Simulation summary

Compound	Symmetry	System	Functional	Remark	Result
Pt4TeS3	Pm	-	r²SCAN+rVV10	-	E_f -0.20 eV/atom
monoclinic zirconium oxide	P2_1/c	niobium-fluorine pair (Nb_{Zr}–F_{i})	HSE06 hybrid DFT	Nb_Zr–F_i can rearrange into a lower defect	defect magnetic moment μ in the q = +1 state 1 μ_B; defect magnetic moment μ in the q = 0 state 0 μ_B; defect magnetic moment μ in the q = -1 state 1 μ_B; defect magnetic moment μ in the q = -2 state 2 μ_B
manganese monosulfide	P6_3/mmc	(20-23) surface	r²SCAN+U	-	surface energy 0.69 J m-2
Pd2PtSb4	C2/m	-	r2SCAN meta-GGA	-	average partial charge on palladium by Bader partitioning -0.45 e; average partial charge on platinum by Bader partitioning -0.84 e; average partial charge on antimony by Bader partitioning 0.43 e
YCuO3	Pbcm	holes	r²SCAN with spin–orbit coupling	The undoped crystal's own electrons and holes change the coefficient by 10 μV/K or more up to 10¹⁸ per cm³ at 900 K, and the second set's often at heavier doping and lower temperature too. Those values hang on the gap, and on giving electrons and holes the same relaxation time. r2SCAN usually makes a gap too narrow	absolute Seebeck coefficient S(T = 900 K) at doping level N = 1e+18 cm⁻³ 617 μV K⁻¹; absolute Seebeck coefficient S(T = 900 K) at doping level N = 1e+19 cm⁻³ 600 μV K⁻¹; absolute Seebeck coefficient S(T = 900 K) at doping level N = 1e+20 cm⁻³ 406 μV K⁻¹; absolute Seebeck coefficient S(T = 900 K) at doping level N = 1e+21 cm⁻³ 216 μV K⁻¹
Gd3Mg3Hg2Zn	P-62m	-	r2SCAN meta-GGA	-	electronic density of states N(EF) with SO coupling 0.53 per eV per atom
CsRbNaPO4	P2_13	-	r2SCAN meta-GGA	-	volume 17.8 Å^3/atom
Ag2RbPS4	I-42m	-	GGA-PBEsol	-	Debye temperature derived from elastic moduli 217.7 K
InSbS3	Pnma	vanadium at the indium position	r²SCAN+rVV10 with HSE06 band edges	-	photoluminescence linewidth at 300 K for recombination of a conduction-band electron with the defect in charge state +1 0.38 eV
BeSiAsP	I212121	-	r2SCAN meta-GGA	-	electron effective mass me* along the c direction 0.23 m₀; electron effective mass along the a axis 0.50 m₀; b-axis electron effective mass 0.60 m₀
La2CoNi3Si4	P-4m2	-	r2SCAN meta-GGA	-	shear modulus 72.8 GPa; E-modulus 182 GPa; Poisson ratio 0.25; calculated density 6.37 g cm⁻³; hydrostatic bulk modulus 121 GPa; Ranganathan–Ostoja-Starzewski anisotropy index 0.36
ZrTi2N4	Cmcm	-	r2SCAN meta-GGA	-	stiffness coefficient c44 174 GPa; stiffness coefficient c55 132 GPa; stiffness coefficient c66 181 GPa
Pb(HF2)2	Fddd	-	r2SCAN meta-GGA	-	occupation n_2p per F atom 5.6; normalized first moment of the occupied F 2p projected density of states about the VBM -2.92 eV
Mg3CdSSeTe2	Cm	-	GGA-PBEsol	without LO-TO splitting	highest-frequency Γ mode without LO–TO splitting 308 cm⁻¹
BaFeTeO6	P312	-	GGA-PBEsol	-	volume 14.3 Å^3/atom
YB12/Si(111) interface	-	-	r2SCAN meta-GGA	-	γ_int 1.54 J m-2
Ti3Pd2Pt3	Immm	-	r2SCAN meta-GGA	-	worst-axis ρ0λ 57.6 ×10⁻¹⁶ Ω m²
BaMg3Rh	Pm-3m	-	r2SCAN meta-GGA	-	imaginary part of the interband dielectric function at 3 eV 10; imaginary part of the interband dielectric function at 5 eV 3.6
C12H16Cd5Cl2N28O2	P-1	-	r²SCAN+rVV10 shifted to the HSE06 gap	-	direct absorption onset at α = 1 μm⁻¹ 4.69 eV; theoretical absorption onset relative to the band gap 0.12 eV; direct absorption onset at α = 10 μm⁻¹ 5.75 eV; linear absorption coefficient (direct transitions, 589 nm) 0.00 per μm; ideal solar cell efficiency for a 0.5 μm thick absorber with direct absorption only 0.0 %
Na14Cd2O9	P-3	holes	r²SCAN with spin–orbit coupling	The holes are so heavy that they may hop rather than move in bands, which the calculation assumes	absolute Seebeck coefficient S(T = 900 K) at doping level N = 1e+18 cm⁻³ 944 μV K⁻¹; absolute Seebeck coefficient S(T = 900 K) at doping level N = 1e+19 cm⁻³ 747 μV K⁻¹; absolute Seebeck coefficient S(T = 900 K) at doping level N = 1e+20 cm⁻³ 548 μV K⁻¹; absolute Seebeck coefficient S(T = 900 K) at doping level N = 1e+21 cm⁻³ 350 μV K⁻¹
Pt8Zn2Al	C2/m	-	r2SCAN meta-GGA	-	perceptual lightness L* 84; a* 0.00; color parameter b* 3; CIELAB chroma C* 3
ScAu7Zn5	Imm2	-	r2SCAN meta-GGA	-	average partial charge on scandium by Bader partitioning 1.74 e; average partial charge on gold by Bader partitioning -0.60 e; average partial charge on zinc by Bader partitioning 0.49 e
cadmium diphosphate	P-1	(001) surface, 2 O termination above CdO, from the bulk band edges	r2SCAN meta-GGA	-	surface electron affinity (EA) 4.53 eV
β-trisilicon tetranitride	-	aluminum-carbon pair (Al_{Si}–C_{Si})	HSE06 hybrid DFT	the host may rearrange around Al_Si–C_Si(+1)	ε(+/0) − Ev 0.14 eV; Ec − ε(+/0) 5.64 eV